DFT results

We ran r2SCAN+U on CoYSr$_3$O$_6$ (space group R$\bar{3}$c) and found that its Co-site V$_{zz}$ is 0.48 ×10²¹ V/m², its (V$_{xx}$ − V$_{yy}$)/V$_{zz}$ at the Co site is 0.00, its unsigned quadrupole coupling constant (QCC) of Co is 4.88 MHz, its Co NQR frequency ν$_{NQR}$ (highest line) is 1.05 MHz, its O-site V$_{zz}$ is 7.06 ×10²¹ V/m² and its (V$_{xx}$ − V$_{yy}$)/V$_{zz}$ at the O site is 0.21.
We ran r²SCAN on IrCoSb$_6$ (space group C2/m) and found that its Co-site V$_{zz}$ is -2.00 ×10²¹ V/m², its (V$_{xx}$ − V$_{yy}$)/V$_{zz}$ at the Co site is 0.44, its unsigned quadrupole coupling constant (QCC) of Co is 20.3 MHz and its Co NQR frequency ν$_{NQR}$ (highest line) is 4.26 MHz.
We ran r²SCAN on Zn$_6$ScY$_2$ (space group P6/mmm) and found that its Y-site V$_{zz}$ is -2.99 ×10²¹ V/m², its (V$_{xx}$ − V$_{yy}$)/V$_{zz}$ at the Y site is 0.00, its Sc-site V$_{zz}$ is -1.61 ×10²¹ V/m², its (V$_{xx}$ − V$_{yy}$)/V$_{zz}$ at the Sc site is 0.00, its unsigned quadrupole coupling constant (QCC) of Sc is 8.59 MHz and its Sc NQR frequency ν$_{NQR}$ (highest line) is 1.84 MHz.
We ran r²SCAN on Co$_2$YCP (space group Cmcm) and found that its C-site V$_{zz}$ is -2.38 ×10²¹ V/m², its (V$_{xx}$ − V$_{yy}$)/V$_{zz}$ at the C site is 0.68, its P-site V$_{zz}$ is -0.39 ×10²¹ V/m² and its (V$_{xx}$ − V$_{yy}$)/V$_{zz}$ at the P site is 0.58.
When Zn$_3$CaSb$_3$ (space group P6$_3$/m) is calculated with r2SCAN+rVV10, the Ca-site V$_{zz}$ is -0.99 ×10²¹ V/m², the (V$_{xx}$ − V$_{yy}$)/V$_{zz}$ at the Ca site is 0.00, the unsigned quadrupole coupling constant (QCC) of Ca is 0.974 MHz, the Ca NQR frequency ν$_{NQR}$ (highest line) is 0.209 MHz, the Zn-site V$_{zz}$ is -1.05 ×10²¹ V/m² and the (V$_{xx}$ − V$_{yy}$)/V$_{zz}$ at the Zn site is 0.44.
We ran r2SCAN+rVV10 on BiCa$_4$S$_2$ (space group Cmcm) and found that its Bi-site V$_{zz}$ is -35.8 ×10²¹ V/m², its (V$_{xx}$ − V$_{yy}$)/V$_{zz}$ at the Bi site is 0.34, its unsigned quadrupole coupling constant (QCC) of Bi is 366 MHz, its Bi NQR frequency ν$_{NQR}$ (highest line) is 60.4 MHz, its S-site V$_{zz}$ is 1.73 ×10²¹ V/m² and its (V$_{xx}$ − V$_{yy}$)/V$_{zz}$ at the S site is 0.27.
We ran r²SCAN on Ba2GdBiO6 (space group C2/m) and found that its Ba-site V$_{zz}$ is -4.69 ×10²¹ V/m², its (V$_{xx}$ − V$_{yy}$)/V$_{zz}$ at the Ba site is 0.59, its unsigned quadrupole coupling constant (QCC) of Ba is 26.8 MHz, its Ba NQR frequency ν$_{NQR}$ (highest line) is 14.2 MHz, its Gd-site V$_{zz}$ is -2.23 ×10²¹ V/m² and its (V$_{xx}$ − V$_{yy}$)/V$_{zz}$ at the Gd site is 0.84.
When K$_6$H$_4$S (space group Cmcm) is calculated with r2SCAN+rVV10, the S-site V$_{zz}$ is -4.08 ×10²¹ V/m², the (V$_{xx}$ − V$_{yy}$)/V$_{zz}$ at the S site is 0.11, the unsigned quadrupole coupling constant (QCC) of S is 6.85 MHz and the S NQR frequency ν$_{NQR}$ (highest line) is 3.43 MHz.
When Al$_3$Ni$_{20}$B$_6$ (space group Fm$\bar{3}$m) is calculated with r²SCAN, the B-site V$_{zz}$ is 0.27 ×10²¹ V/m², the (V$_{xx}$ − V$_{yy}$)/V$_{zz}$ at the B site is 0.00, the unsigned quadrupole coupling constant (QCC) of B is 0.265 MHz and the B NQR frequency ν$_{NQR}$ (highest line) is 0.133 MHz.
We ran r²SCAN on Ag$_2$Sr$_2$Ba (space group P4/mbm) and found that its Ba-site V$_{zz}$ is 3.31 ×10²¹ V/m², its (V$_{xx}$ − V$_{yy}$)/V$_{zz}$ at the Ba site is 0.00, its unsigned quadrupole coupling constant (QCC) of Ba is 18.9 MHz, its Ba NQR frequency ν$_{NQR}$ (highest line) is 9.45 MHz, its Sr-site V$_{zz}$ is 3.65 ×10²¹ V/m² and its (V$_{xx}$ − V$_{yy}$)/V$_{zz}$ at the Sr site is 0.01.
We ran r²SCAN on InRh$_6$Y$_{12}$ (space group Im$\bar{3}$) and found that its Y-site V$_{zz}$ is 3.81 ×10²¹ V/m², its (V$_{xx}$ − V$_{yy}$)/V$_{zz}$ at the Y site is 0.68, its Rh-site V$_{zz}$ is -6.49 ×10²¹ V/m², its (V$_{xx}$ − V$_{yy}$)/V$_{zz}$ at the Rh site is 0.68 and its In-site V$_{zz}$ is 0.00 ×10²¹ V/m².
When NiLaAs$_2$ (space group I$\bar{4}$m2) is calculated with r²SCAN, the La-site V$_{zz}$ is 0.56 ×10²¹ V/m², the (V$_{xx}$ − V$_{yy}$)/V$_{zz}$ at the La site is 0.00, the unsigned quadrupole coupling constant (QCC) of La is 2.80 MHz, the La NQR frequency ν$_{NQR}$ (highest line) is 0.599 MHz, the Ni-site V$_{zz}$ is 1.15 ×10²¹ V/m² and the (V$_{xx}$ − V$_{yy}$)/V$_{zz}$ at the Ni site is 0.00.